DFT results

r2SCAN predicts that CaMgSn in P4/nmm has an energy above hull of 24 meV/atom, a cohesive energy of 2.98 eV/atom, a density of 3.69 g/cm³ and a formation energy with spin-orbit coupling of -0.627 eV/atom. r2SCAN+rVV10 predicts that Rb2HgI2F2 in I4/mmm has an energy above hull of 0.0 meV/atom, a cohesive energy of 2.82 eV/atom, a density of 5.47 g/cm³ and a formation energy with spin-orbit coupling of -1.801 eV/atom. r2SCAN+rVV10 gives Rb3NaCu2Cl8 in C2/m an energy above hull of 74 meV/atom, a cohesive energy of 3.20 eV/atom and a density of 2.93 g/cm³. r2SCAN+rVV10 gives TlRe3Se4Cl2 in P-1 an energy above hull of 0.0 meV/atom, a cohesive energy of 4.70 eV/atom, a density of 8.09 g/cm³ and a formation energy with spin-orbit coupling of -0.684 eV/atom. r2SCAN gives Ce3AlS6 in Cmc21 an energy above hull of 0.0 meV/atom, a cohesive energy of 5.48 eV/atom and a density of 4.18 g/cm³. r2SCAN+rVV10 gives Na2LiPuI6 in R3 an energy above hull of 24 meV/atom, a cohesive energy of 3.03 eV/atom, a density of 4.77 g/cm³ and a formation energy with spin-orbit coupling of -1.378 eV/atom. r2SCAN+rVV10 predicts that CsNaAl2I8 in P-3 has an energy above hull of 1 meV/atom, a cohesive energy of 2.85 eV/atom, a density of 4.12 g/cm³ and a formation energy with spin-orbit coupling of -1.081 eV/atom. When Sr3B2N4 (α, cubic, Im-3m) is measured, the density is 3.8 g/cm³ (calculated from X-ray cell). r2SCAN gives Sr3B2N4 in P2_12_12_1 an energy above hull of 0.0 meV/atom, a cohesive energy of 5.39 eV/atom and a density of 3.86 g/cm³. r2SCAN+U gives Ba4Mn3PuO12 in C2/m an energy above hull of 0.0 meV/atom, a density of 6.84 g/cm³ and a formation energy with spin-orbit coupling of -2.795 eV/atom. r2SCAN+rVV10 predicts that C6H10N4O6 in C2/c has an energy above hull of 442 meV/atom, a cohesive energy of 4.38 eV/atom and a density of 1.61 g/cm³. r2SCAN gives Cs2CeTe3O12 in R-3m an energy above hull of 0.0 meV/atom, a cohesive energy of 4.31 eV/atom, a density of 5.51 g/cm³ and a formation energy with spin-orbit coupling of -1.733 eV/atom. r2SCAN gives Fe2Si3 in Pbcn an energy above hull of 80 meV/atom, a cohesive energy of 4.87 eV/atom and a density of 5.58 g/cm³.